Computed values

Ir5Pt (space group P4/mmm); r2SCAN; net magnetization: 0.00 μ_B/atom
Ba4CrSn3O12 (space group Im-3m); r²SCAN+U; net magnetization: 0.10 μ_B/atom
NaGd2OsO6 (space group P21/c); r2SCAN; net magnetization: 0.00 μ_B/atom
ZnVO3 (space group P-1); r²SCAN+U; net magnetization: 0.20 μ_B/atom
BeTi2O5 (space group Cmcm); HSE06; net magnetization: 0.00 μ_B/atom
Ag3RuCl7 (space group Cm); r²SCAN+rVV10; net magnetization: 0.18 μ_B/atom
Hg2PbSiP4 (space group I-4); HSE06; net magnetization: 0.00 μ_B/atom
Ru7Rh (space group P-6m2); r2SCAN; net magnetization: 0.00 μ_B/atom